Computed values

r2SCAN+rVV10 predicts that a-Sn0.52Ga0.29Mg0.19O1.665 (remark: a learned potential made the glass) has a κ_min (Cahill-Pohl, 300 K) of 1.0 W/mK, a κ_min (Cahill-Pohl, high-T limit) of 1.2 W/mK, a longitudinal sound velocity of 5.41 km s⁻¹ and a vT of 2.84 km s⁻¹. r2SCAN+rVV10 gives a-Ge0.31Se0.19S0.5 (remark: a learned potential made the glass; its conductivities tend to be high) a κ_min (Cahill-Pohl, 300 K) of 0.30 W/mK, a κ_min (Cahill-Pohl, high-T limit) of 0.30 W/mK, a longitudinal sound velocity of 2.45 km s⁻¹ and a vT of 1.38 km s⁻¹. r2SCAN+rVV10 gives a-SiBaYOxNy (Si:Ba:Y = 73:21:6, O:N = 40:60) (remark: a learned potential made the glass) a κ_min (Cahill-Pohl, 300 K) of 1.1 W/mK, a κ_min (Cahill-Pohl, high-T limit) of 1.2 W/mK, a longitudinal sound velocity of 6.15 km s⁻¹ and a vT of 3.39 km s⁻¹. r2SCAN+rVV10 gives a-Si0.84Al0.1P0.06O1.98 (remark: a learned potential made the glass; the cells have voids) a κ_min (Cahill-Pohl, 300 K) of 1.0 W/mK, a κ_min (Cahill-Pohl, high-T limit) of 1.2 W/mK, a longitudinal sound velocity of 5.84 km s⁻¹ and a vT of 3.46 km s⁻¹. r2SCAN+rVV10 predicts that amorphous Si81Li12B7 oxide (remark: a learned potential made the glass) has a κ_min (Cahill-Pohl, 300 K) of 1.0 W/mK, a κ_min (Cahill-Pohl, high-T limit) of 1.2 W/mK, a longitudinal sound velocity of 5.71 km s⁻¹ and a vT of 3.43 km s⁻¹. r2SCAN+rVV10 gives amorphous Y64Hf36 oxide (remark: a learned potential made the glass) a κ_min (Cahill-Pohl, 300 K) of 0.90 W/mK, a κ_min (Cahill-Pohl, high-T limit) of 1.0 W/mK, a longitudinal sound velocity of 5.13 km s⁻¹ and a vT of 2.61 km s⁻¹. r2SCAN+rVV10 predicts that a-Ge0.27Sb0.25Se0.24S0.24 (remark: a learned potential made the glass; its conductivities tend to be high) has a κ_min (Cahill-Pohl, 300 K) of 0.34 W/mK, a κ_min (Cahill-Pohl, high-T limit) of 0.34 W/mK, a longitudinal sound velocity of 2.69 km s⁻¹ and a vT of 1.52 km s⁻¹. r2SCAN+rVV10 gives a-Si–N–H (32 at.% Si, 38 at.% N and 30 at.% H, 2.261 g/cm3) (remark: a learned potential made the glass) a κ_min (Cahill-Pohl, 300 K) of 1.4 W/mK, a κ_min (Cahill-Pohl, high-T limit) of 1.9 W/mK, a longitudinal sound velocity of 7.60 km s⁻¹ and a vT of 4.46 km s⁻¹. r2SCAN+rVV10 predicts that a-Sb0.57Te0.43 (remark: a learned potential made the glass; its conductivities tend to be high) has a κ_min (Cahill-Pohl, 300 K) of 0.25 W/mK, a κ_min (Cahill-Pohl, high-T limit) of 0.25 W/mK, a longitudinal sound velocity of 2.31 km s⁻¹ and a vT of 1.25 km s⁻¹. r2SCAN+rVV10 gives a-Si0.42Nb0.32Ge0.26O2.16 (remark: a learned potential made the glass; the cells have voids) a κ_min (Cahill-Pohl, 300 K) of 0.81 W/mK, a κ_min (Cahill-Pohl, high-T limit) of 0.88 W/mK, a longitudinal sound velocity of 4.53 km s⁻¹ and a vT of 2.67 km s⁻¹. r2SCAN+rVV10 gives a-Al0.32Ta0.07Te0.61O1.875 (remark: a learned potential made the glass) a κ_min (Cahill-Pohl, 300 K) of 0.70 W/mK, a κ_min (Cahill-Pohl, high-T limit) of 0.74 W/mK, a longitudinal sound velocity of 3.71 km s⁻¹ and a vT of 2.15 km s⁻¹. r2SCAN+rVV10 predicts that a-Ge0.23Si0.29Se0.24S0.24 (remark: a learned potential made the glass; its conductivities tend to be high) has a κ_min (Cahill-Pohl, 300 K) of 0.46 W/mK, a κ_min (Cahill-Pohl, high-T limit) of 0.48 W/mK, a longitudinal sound velocity of 3.49 km s⁻¹ and a vT of 2.03 km s⁻¹. r2SCAN+rVV10 predicts that a-Sn0.13Ge0.13Si0.11Te0.63 (remark: a learned potential made the glass; its conductivities tend to be high) has a κ_min (Cahill-Pohl, 300 K) of 0.25 W/mK, a κ_min (Cahill-Pohl, high-T limit) of 0.25 W/mK, a longitudinal sound velocity of 2.32 km s⁻¹ and a vT of 1.23 km s⁻¹. r2SCAN+rVV10 predicts that a-Ge0.44As0.26Te0.1Se0.2 (remark: a learned potential made the glass; its conductivities tend to be high) has a κ_min (Cahill-Pohl, 300 K) of 0.39 W/mK, a κ_min (Cahill-Pohl, high-T limit) of 0.40 W/mK, a longitudinal sound velocity of 2.99 km s⁻¹ and a vT of 1.67 km s⁻¹. r2SCAN+rVV10 gives a-Si0.84Na0.16O1.76 (remark: a learned potential made the glass) a κ_min (Cahill-Pohl, 300 K) of 1.0 W/mK, a κ_min (Cahill-Pohl, high-T limit) of 1.2 W/mK, a longitudinal sound velocity of 5.68 km s⁻¹ and a vT of 3.41 km s⁻¹. r2SCAN+rVV10 gives a-C-Si (30 at.% Si, balance C, 2.154 g/cm3) (remark: a learned potential made the glass) a κ_min (Cahill-Pohl, 300 K) of 1.4 W/mK, a κ_min (Cahill-Pohl, high-T limit) of 2.1 W/mK, a longitudinal sound velocity of 9.44 km s⁻¹ and a vT of 5.56 km s⁻¹. r2SCAN+rVV10 predicts that a-SiBaAlOxNy (Si:Ba:Al = 35:33:32, O:N = 76:24) (remark: a learned potential made the glass) has a κ_min (Cahill-Pohl, 300 K) of 0.87 W/mK, a κ_min (Cahill-Pohl, high-T limit) of 0.97 W/mK, a longitudinal sound velocity of 5.15 km s⁻¹ and a vT of 2.79 km s⁻¹. r2SCAN+rVV10 gives a-Ge0.11Si0.23Te0.66 (remark: a learned potential made the glass; its conductivities tend to be high) a κ_min (Cahill-Pohl, 300 K) of 0.24 W/mK, a κ_min (Cahill-Pohl, high-T limit) of 0.24 W/mK, a longitudinal sound velocity of 2.22 km s⁻¹ and a vT of 1.22 km s⁻¹. r2SCAN+rVV10 gives a-Se0.6Te0.3As0.1 (remark: a learned potential made the glass; its conductivities tend to be high) a κ_min (Cahill-Pohl, 300 K) of 0.24 W/mK, a κ_min (Cahill-Pohl, high-T limit) of 0.24 W/mK, a longitudinal sound velocity of 2.09 km s⁻¹ and a vT of 1.11 km s⁻¹. r2SCAN+rVV10 gives a-As0.26Se0.74 (remark: a learned potential made the glass; its conductivities tend to be high) a κ_min (Cahill-Pohl, 300 K) of 0.24 W/mK, a κ_min (Cahill-Pohl, high-T limit) of 0.25 W/mK, a longitudinal sound velocity of 2.06 km s⁻¹ and a vT of 1.08 km s⁻¹. r2SCAN+rVV10 gives amorphous Sn49Zn26In25 oxide (remark: a learned potential made the glass) a κ_min (Cahill-Pohl, 300 K) of 0.93 W/mK, a κ_min (Cahill-Pohl, high-T limit) of 1.0 W/mK, a longitudinal sound velocity of 5.06 km s⁻¹ and a vT of 2.60 km s⁻¹. r2SCAN+rVV10 gives amorphous C34Si30N19H17 at 2.119 g/cm³ (remark: a learned potential made the glass) a κ_min (Cahill-Pohl, 300 K) of 1.4 W/mK, a κ_min (Cahill-Pohl, high-T limit) of 1.9 W/mK, a longitudinal sound velocity of 8.29 km s⁻¹ and a vT of 4.88 km s⁻¹. r2SCAN+rVV10 predicts that a-Ga0.17Se0.83 (remark: a learned potential made the glass; its conductivities tend to be high) has a κ_min (Cahill-Pohl, 300 K) of 0.28 W/mK, a κ_min (Cahill-Pohl, high-T limit) of 0.28 W/mK, a longitudinal sound velocity of 2.27 km s⁻¹ and a vT of 1.26 km s⁻¹. r2SCAN+rVV10 predicts that a-Nb0.66Ti0.21Ta0.13O2.395 (remark: a learned potential made the glass) has a κ_min (Cahill-Pohl, 300 K) of 0.85 W/mK, a κ_min (Cahill-Pohl, high-T limit) of 0.93 W/mK, a longitudinal sound velocity of 4.65 km s⁻¹ and a vT of 2.56 km s⁻¹. r2SCAN+rVV10 predicts that a-Zn0.63Ga0.37O1.185 (remark: a learned potential made the glass) has a κ_min (Cahill-Pohl, 300 K) of 0.93 W/mK, a κ_min (Cahill-Pohl, high-T limit) of 1.0 W/mK, a longitudinal sound velocity of 4.97 km s⁻¹ and a vT of 2.53 km s⁻¹. r2SCAN+rVV10 predicts that a-Ta0.8Al0.12Nb0.08O2.38 (remark: a learned potential made the glass) has a κ_min (Cahill-Pohl, 300 K) of 0.78 W/mK, a κ_min (Cahill-Pohl, high-T limit) of 0.84 W/mK, a longitudinal sound velocity of 4.11 km s⁻¹ and a vT of 2.28 km s⁻¹. r2SCAN+rVV10 predicts that amorphous B45N40H15 at 2.411 g/cm³ (remark: a learned potential made the glass) has a κ_min (Cahill-Pohl, 300 K) of 1.9 W/mK, a κ_min (Cahill-Pohl, high-T limit) of 3.6 W/mK, a longitudinal sound velocity of 11.3 km s⁻¹ and a vT of 6.50 km s⁻¹. r2SCAN+rVV10 predicts that a-Zn0.46In0.31Zr0.23O1.385 (remark: a learned potential made the glass) has a κ_min (Cahill-Pohl, 300 K) of 0.96 W/mK, a κ_min (Cahill-Pohl, high-T limit) of 1.1 W/mK, a longitudinal sound velocity of 5.25 km s⁻¹ and a vT of 2.61 km s⁻¹. r2SCAN+rVV10 gives a-In0.52Zn0.36Sn0.12O1.38 (remark: a learned potential made the glass) a κ_min (Cahill-Pohl, 300 K) of 0.91 W/mK, a κ_min (Cahill-Pohl, high-T limit) of 1.0 W/mK, a longitudinal sound velocity of 5.01 km s⁻¹ and a vT of 2.52 km s⁻¹. r2SCAN+rVV10 predicts that a-Ta0.72Zr0.23Nb0.05O2.385 (remark: a learned potential made the glass) has a κ_min (Cahill-Pohl, 300 K) of 0.77 W/mK, a κ_min (Cahill-Pohl, high-T limit) of 0.83 W/mK, a longitudinal sound velocity of 4.07 km s⁻¹ and a vT of 2.26 km s⁻¹. r2SCAN+rVV10 gives amorphous Si73Y11Al10Mg6 oxynitride with 20% N (remark: a learned potential made the glass) a κ_min (Cahill-Pohl, 300 K) of 1.2 W/mK, a κ_min (Cahill-Pohl, high-T limit) of 1.5 W/mK, a longitudinal sound velocity of 6.78 km s⁻¹ and a vT of 3.84 km s⁻¹. r2SCAN+rVV10 predicts that a-Si0.55La0.36Mg0.09O1.73 (remark: a learned potential made the glass) has a κ_min (Cahill-Pohl, 300 K) of 0.88 W/mK, a κ_min (Cahill-Pohl, high-T limit) of 0.98 W/mK, a longitudinal sound velocity of 5.04 km s⁻¹ and a vT of 2.61 km s⁻¹.